{"compound": "quaternary Heusler MnCoNiSn", "method": "LDA", "net magnetic moment [μB/formula unit]": 4.65}
{"compound": "MgNiSiO4", "space_group": "#91", "method": "r2SCAN+U", "magnetic moment [μB/formula unit]": 0.00}
{"compound": "Ba-Sr-Ag-Bi compound BaSr3Ag4Bi4", "space_group": "#12", "method": "r2SCAN+rVV10", "net moment [μB/formula unit]": 0.00}
{"compound": "ruthenium oxide (RuO3)", "space_group": "#14", "method": "r2SCAN+rVV10", "remark": "the magnetic order is undecided", "magnetic moment [μB per formula unit]": 0.1}
{"compound": "vacancy-ordered double perovskite Rb2TeCl6", "method": "HSEsol", "net moment per formula unit [μB]": 0.00}
{"compound": "hafnium zirconium technetium oxide (Hf14ZrTcO32)", "space_group": "#1", "method": "r²SCAN", "remark": "the magnetic order is undecided", "total spin moment [μB per formula unit]": 3.00}
{"compound": "Tl-Pb compound Tl8Pb", "space_group": "#139", "method": "r²SCAN", "magnetic moment [μB/formula unit]": 0.00}
{"compound": "scandium indium gallium oxide (ScIn2Ga3O9)", "space_group": "#185", "method": "r²SCAN", "magnetic moment [μB/formula unit]": 0.00}
{"compound": "potassium antimonide (K3Sb7)", "space_group": "#160", "method": "r2SCAN+rVV10", "total magnetic moment per formula unit [μB]": 0.00}
{"compound": "CoPd3B2", "space_group": "Fmm2", "method": "TPSS", "net moment per formula unit [μB]": 0.00}
{"compound": "Ac-Sn compound AcSn3", "space_group": "#225", "method": "r²SCAN", "total spin moment [μB per formula unit]": 0.00}
{"compound": "Sr16Y7Bi8SnO48", "space_group": "P-1", "method": "r2SCANh", "total spin moment [μB/formula unit]": 0.00}
{"compound": "yttrium iodide (YI2)", "space_group": "#164", "method": "r2SCAN+rVV10", "magnetic moment [μB/formula unit]": 0.00}
{"compound": "V-Cr-Fe compound V2CrFe9", "space_group": "#123", "method": "r²SCAN", "remark": "doubtful; another spin order may be lower", "magnetic moment [μB per formula unit]": 13.47}
{"compound": "Pd-Pt-Cu compound Pd6Pt19Cu7", "space_group": "#155", "method": "r²SCAN", "net magnetic moment [μB/formula unit]": 0.00}
{"compound": "hafnium chromium nitride (Hf3CrN4)", "space_group": "#123", "method": "vdW-DF2", "remark": "another spin order may be lower", "magnetic moment per formula unit [μB]": 2.78}